Calculated properties

With DFT-r2SCAN, we obtain for TiPtSi (titanium platinum silicide) (Pnma) a Fermi-level density of states g(E_F) in the presence of SOC of 0.15 per eV per atom and a cohesive energy including spin-orbit coupling of 5.87 eV/atom.

Calculations on huntite-type neodymium aluminum borate with DFT-r2SCAN yield a per cent change in a-axis length for a unit-cell volume change of 1 per cent of 0.22 and a percent change in lattice parameter c per 1% change in volume of 0.56.

With DFT-r2SCAN, we obtain for In3Al2P2N2As (Pm) (uniaxial [001] strain of +3%) a cell parameter a of 6.566 angstrom, a b lattice parameter of 3.776 angstrom, a length of lattice vector c of 16.13 angstrom, a density of 4.731 g/cc, a mean nearest-neighbour distance of 2.205 angstrom and a d_min(Al–first shell) of 1.902 angstrom.

With PBE0, we obtain for a complex of Ag incorporated on the Zn sublattice and an interstitial Li atom in B4 zinc oxide a pair binding energy (energy cost of separating the pair) for Ag_Zn[0] + Li_i[+] -> (Ag_Zn–Li_i)[+] of 0.30 eV and a pair binding energy (energy cost of separating the pair) for Ag_Zn[−] + Li_i[+] -> (Ag_Zn–Li_i)[0] of 0.83 eV.

With r²SCAN+rVV10, we obtain for AlSbSe4 (C2/m) (at 300 kelvin) (remark: metallic, and in good metals electrons carry most of the heat; the lattice part leaves out scattering by electrons, so may be too high) an a-axis lattice thermal conductivity of a single 100 nm grain of 0.70 W/m·K, a b-axis lattice thermal conductivity of a single 100 nm grain of 6.6 W/m·K and a lattice thermal conductivity along the c axis within a single 100 nm grain of 5.2 W/m·K.

Calculations on ordered BeSe0.4Te0.6 (I-4m2) (under 6 GPa pressure) with DFT-PBEsol yield a lowest q = 0 optical phonon frequency ν_opt (minus sign if imaginary) of 69.03 1/cm, a Tr(κ_L)/3 at 300 K of 49.47 W/m·K, a lattice thermal conductivity perpendicular to the c axis at 300 K of 57.93 W/m·K and a direction-averaged lattice contribution to the thermal conductivity at 300 K with every element isotopically pure of 71.37 W/m·K.

With DFT-r2SCAN, we obtain for Zn3GaB6PO12 (R3m) an ordinary index of refraction n_o (E ⊥ c) of 1.862 and a refractive index for light polarized along the c axis of 1.880.

With DFT-r2SCAN, we obtain for Ta2CoRu5 (I4/mmm) (at 6 GPa) a cell parameter a of 5.392 angstrom, a length of lattice vector c of 7.609 angstrom, a density of 13.91 g/cc, a mean nearest-neighbour distance of 2.693 angstrom, a d_min(Ru–first shell) of 2.693 angstrom and a d_max from Ru to its first coordination shell of 2.696 angstrom.

With r²SCAN-L, we obtain for Ca3LaTe4 (calcium lanthanum telluride) (Cmmm) a DOS within ~0.2 eV of E_F of 0.342 states/eV per atom.

With DFT-PBEsol, we obtain for TaNb10 intermetallic (C2/m) (under 15 GPa pressure) a volume per atom of 16.3 Å³/atom.

Calculations on La4RhPt3 intermetallic (Pmm2) with DFT-r2SCAN yield a compression modulus of 88 GPa.

Calculations on HfCr3Pt12 intermetallic (P4/mmm) with DFT-r2SCAN yield an E_form of -0.53 eV/atom.

Calculations on CaFe3Ti4O12 (calcium iron titanium oxide) (Im-3) with r²SCAN+U yield an electron effective mass for density of states calculations of 1.0 m0, an electron effective density of states (Nc) at 300 K of 2.5e+19 cm⁻³, a separation between the lowest conduction band and the next one of the same spin of 0.00 eV, an energy of the opposite-spin conduction band minimum above the CBM of 0.05 eV, a hole effective mass of 4.0 m0 and an effective hole mass for density of states calculations of 4.6 m0.

Calculations on Sr4SbNTe (Cmcm) with r²SCAN + spin-orbit coupling (remark: The undoped crystal's own electrons and holes change the coefficient by 10 μV/K or more up to 10¹⁹ per cm³ at 900 K, and the second set's often at heavier doping and lower temperature too. Those values hang on the gap, and on giving electrons and holes the same relaxation time. r2SCAN usually makes a gap too narrow. HSE06 gives these bands a gap of 1.09 eV) yield a Seebeck coefficient at zero doping and T = 600 K of -178 μV K⁻¹ and a Seebeck coefficient at zero doping and T = 900 K of -131 μV K⁻¹.

Calculations on thallium cobalt trichloride (Pbca) with r²SCAN+U yield a first-neighbor distance r(Co–Cl) of 2.44 angstrom and a first-neighbor distance r(Tl–Cl) of 3.30 angstrom.

Calculations on YCuGa intermetallic (C2/m) with DFT-r2SCAN yield a modulus of elasticity in shear of 50.5 GPa, an E of 127 GPa, a lateral contraction ratio ν of 0.26, a density of 6.53 g/cc, a B of 86.4 GPa and a universal anisotropy index A^U of 0.34.